Simulation summary

HSE run on Al1 Cl1 Cu1 Sb1 [Pmm2, no. 25] finished: cell volume V (Z = 1) = 103.3 Å³